First-principles data

[r2SCAN] tetragonal Al4 Ni1 Sc2 Si2 (I4/mmm, no. 139): ħω_p = 3.72 eV, Fermi velocity v_F (rms) = 5.26 ×10⁵ m/s, bulk resistivity × electron mean free path = 19.5 ×10⁻¹⁶ Ω m², minimum plasma frequency = 1.91 eV, maximum plasma frequency = 4.35 eV, ρλ product along the best axis = 14.4 ×10⁻¹⁶ Ω m²
[r2SCAN] ZrTiSb (I4/mmm) (remark: metallic, and in good metals electrons carry most of the heat): bulk-to-shear modulus ratio = 2.32, longitudinal sound velocity = 5.19 km/s, shear wave velocity = 2.72 km/s, Debye velocity = 3.04 km/s, T_D = 330 K, minimal lattice thermal conductivity (k_min) = 0.78 W m-1 K-1